With r2SCAN, we obtain for Sc2HfGa2 (P4/mbm) a relative change in magnetic moment per unit volumetric strain, (dM/M)/(dV/V) of -0.04 and a bulk modulus of 92.7 GPa.